First-principles data

Compound	Symmetry	Method	Result
tongbaite (chrome carbide)	-	DFT (PBE)	cell volume V (20 atoms) 175.2 Å³; volume per atom 8.760 Å³
EuIr2Si2	I4/mmm	optB88-vdW	unit cell volume 173.3 Å³; number of formula units Z 2